Simulation summary

Q: What does r2SCAN+rVV10 give for the 193Ir Mössbauer spectrum of Sr3Ir2Sb3 in Cmcm?
A: The isomer shift (IS) at the Ir site relative to Ir metal is -0.23 mm/s.

Q: What does r²SCAN give for the 193Ir Mössbauer spectrum of La6IrIn3 in Pnnm?
A: The isomer shift (IS) at the Ir site relative to Ir metal is 2.76 mm/s.